Simulation summary

1. SrPtTl6 intermetallic (P4/mmm, No. 123): r²SCAN cell volume V 235.6 Å³, number of atoms in the cell 8
2. Rb2SeCl4I2 (I4/m, No. 87): r²SCAN cell volume V (Z = 2) 608.9 Å³
3. SrCO3 (Imm2, No. 44): r²SCAN+D3(BJ) cell volume V 135.6 Å³, number of formula units Z 2, volume per atom 13.56 Å³
4. Nb2CrRh intermetallic (P4/mmm, No. 123): PET-OMat-S (machine-learned potential) cell volume V 62.26 Å³, number of formula units Z 1, volume per atom 15.57 Å³
5. Rb2SrSn2Te4 (rubidium strontium tin telluride) (C2/m, No. 12): GGA-PBEsol cell volume V (18 atoms) 672.2 Å³
6. RbKB24N24(N3)2 (P1, No. 1): r²SCAN+rVV10 cell volume V 611.0 Å³, number of formula units Z 1
7. In4GaP4As (Imm2): PET-MAD-S 1.6 (machine-learned potential) cell volume V (20 atoms) 501.2 Å³
8. TiNb2MoN4 (titanium niobium molybdenum nitride) (Pmm2, No. 25): r²SCAN cell volume V (8 atoms) 81.36 Å³
9. CsCl-type RuAl: revPBE+D3 cell volume V 25.88 Å³, number of formula units Z 1
10. In2SbAs (P4/mmm): PET-OMAD-S (machine-learned potential) cell volume V 100.7 Å³, number of formula units Z 1
11. NaLi2VO4 (sodium lithium vanadium oxide) (Pc, No. 7): r²SCAN cell volume V 188.3 Å³, number of atoms in the cell 16
12. Ac2Sn2O7 (actinium tin oxide) (Fd-3m, No. 227): r²SCAN cell volume V (88 atoms) 1305 Å³